DFT results

formula & space group & method & result \\
\hline
MoTa5 & #123 & DFT-r2SCAN & unit cell volume (Z = 1) 105.4 Å³ \\
Pt2Hf & #139 & DFT-PBEsol & unit cell volume (Z = 2) 100.7 Å³; volume per atom 16.78 Å³ \\
V13Sc3C14 & #155 & DFT-r2SCAN & cell volume V (hexagonal axes, 180 atoms) 1818 Å³ \\
Pb3SSe2 & #164 & PET-MAD-S 1.6 (machine-learned potential) & cell volume V (6 atoms) 171.6 Å³ \\
AlLiGeTe4 & #82 & r2SCAN+rVV10 & volume of the conventional unit cell (Z = 2) 434.0 Å³; volume per atom 31.00 Å³ \\
silicon & - & DFT-PBE & conventional cell volume (8 atoms) 163.5 Å³ \\
rubidium perchlorate & #141 & PBE0 & volume of the conventional unit cell (24 atoms) 412.3 Å³ \\
GaCu2Pt3 & #193 & DFT-PBEsol & conventional cell volume (Z = 2) 165.7 Å³; volume per atom 13.81 Å³ \\
Ga2Sn2O5 & Pnma & r2SCAN+rVV10 & unit cell volume (Z = 4) 477.4 Å³; volume per atom 13.26 Å³ \\
Mo4WFe5Sr10O30 & #2 & r2SCAN+U & conventional cell volume 619.5 Å³; number of formula units Z 1 \\
palladium monosilicide & #59 & DFT-r2SCAN & volume of the conventional unit cell (Z = 2) 56.91 Å³ \\
NaGe30MoTe32 & #160 & r2SCAN+rVV10 & cell volume (hexagonal axes) 5188 Å³; number of atoms in the cell 192 \\
Ge2TeI2 & #166 & rev-vdW-DF2 & unit cell volume (hexagonal axes) 482.0 Å³; number of atoms in the cell 15 \\
AgY & #221 & DFT (LDA) & cell volume V 44.21 Å³; number of atoms in the cell 2; volume per atom 22.10 Å³ \\
Ir2Pt & Cmcm & DFT-r2SCAN & cell volume (12 atoms) 174.6 Å³ \\
Na2TlNpBr6 & R3 & r2SCAN+rVV10 & volume of the unit cell (hexagonal axes, Z = 3) 994.8 Å³ \\